| Compound | Symmetry | Theory | Remark | Maximum local magnetic moment [μB] | Magnetization [T] | abs(P(E_F)) [%] |
|---|---|---|---|---|---|---|
| BiPt5Y10 | P4/nbm, tetragonal | r2SCAN | the magnetic order is undecided | 0.06 | 0.03 | 1 |